We ran DFT-PBEsol on ilmenite FeTiO3 and found that its conventional cell volume (hexagonal axes) is 302.7 Å³ and its number of atoms in the cell is 30.